First-principles data

r2SCAN predicts that Ag3P11 (space group Cm) (T/K = 600) has a phonon frequency below which 50% of the heat is carried for a grain size of 100 nm of 37 cm⁻¹ and a phonon frequency below which 90% of the heat is carried for a grain size of 100 nm of 184 cm⁻¹.

r2SCAN predicts that Sm2ZrS5 (space group Pnma) (T/K = 300) has a phonon frequency below which 50% of the heat is carried for a grain size of 100 nm of 54 cm⁻¹ and a phonon frequency below which 90% of the heat is carried for a grain size of 100 nm of 150 cm⁻¹.